DFT results

We ran r²SCAN on the zirconium lead oxide Zr2PbO (P-3m1, no. 164) and found that its magnetic moment per formula unit is 0.00 μB.
When Pt3Ni intermetallic (P4/mmm, no. 123) is calculated with MS-B86bl, the total magnetic moment is 1.83 μB per formula unit.
We ran r²SCAN+rVV10 on sillenite Bi12AlO20 and found that its magnetic moment is 0.00 μB per formula unit.
When the cobalt aluminum oxide Co2AlO4 (Imma, no. 74) is calculated with r²SCAN (remark: not the ground state), the net magnetic moment is 5.00 μB per formula unit.
When Sb2Te2S (R-3m) is calculated with rev-vdW-DF2, the total magnetic moment per formula unit is 0.00 μB.
We ran PBEsol+SOC on the cesium gadolinium sulfide CsGdS2 (P63/mmc, no. 194) (remark: other calculations of this phase find no net moment) and found that its net moment is 6.95 μB/formula unit.
We ran r²SCAN on ZrTa2Fe3 intermetallic (P4/mmm, no. 123) and found that its net magnetic moment is 2.23 μB/formula unit.
When RbAu4Sb12 (Im-3) is calculated with r²SCAN+rVV10, the total spin moment per formula unit is 0.00 μB.